Crystal, Symmetry, Case, Theory, Remark, Result
Ag(100) deposited on SnSe(010) [Cmcm], -, -, r²SCAN+rVV10 with HSE06 band edges, this method failed a lab check: a barrier's change between two metals on one substrate, Schottky barrier Φn 0.0979 eV; Schottky barrier Φp 0.392 eV
calcite-type aluminium orthoborate(01-12) surface, R-3c, "outermost layer half a layer of BO, subsurface O", DFT-r2SCAN, -, displacement of surface boron atoms away from the middle of the slab -0.52 Å; displacement of surface oxygen atoms away from the middle of the slab -0.14 Å
Ba2MoF8, C2/m, -, DFT-HSE06, -, theoretical direct gap Eg^dir 2.31 eV
Co2FeAl, Fm-3m, "Ag substituting for Al, 1 in 8", PBEsol+DMFT, -, maximum dynamically screened moment of a d shell in the paramagnetic state 2.581 μ_B; largest instantaneous d-shell magnetic moment 2.788 μ_B
stannite Ag2CdGeSe4, -, germanium on the cadmium site, r²SCAN+rVV10 with HSE06 band edges, -, trap level Et − Ev (+/2+) 0.18 eV; trap depth Ec − Et (+/2+) 0.69 eV; trap level Et − Ev (0/+) 0.26 eV; trap depth Ec − Et (0/+) 0.62 eV
InGa2Ge3, Cm, -, DFT-r2SCAN, -, mass per unit volume 5.72 g cm⁻³; formation energy with respect to competing phases 44 meV atom⁻¹; cohesive energy per atom 3.24 eV per atom; density of states at the Fermi level 0.20 per eV per atom
Na3VO4·3H2O, R3, -, DFT-r2SCAN, -, energy above the convex hull 0.0 meV atom⁻¹; cohesive energy per atom 4.13 eV per atom; mass per unit volume 2.49 g cm⁻³
TaRuNiAl, P4mm, -, DFT-PBEsol, -, lowest optical-branch frequency at the BZ center (negative for an imaginary mode) 134.0 cm⁻¹
SrGaAtO6, P-31c, -, DFT-r2SCAN, -, theoretical bandgap 1.82 eV
Sn4TeSe3, Pm, -, r²SCAN+rVV10, -, N(EF) 0.006 per eV per atom
titanium(II) telluride, I4_1md, "neutral carbon at an interstitial site, simulation box of 36 atoms", DFT-HSE06, -, theoretical electronic gap between occupied and empty levels 0.000 eV
Ni18TlAl12Te2, P4/mmm, -, DFT-r2SCAN, -, mass per unit volume 6.95 g cm⁻³; formation energy with respect to competing phases 34 meV atom⁻¹; cohesive energy per atom 4.57 eV per atom; density of states at the Fermi level 0.47 per eV per atom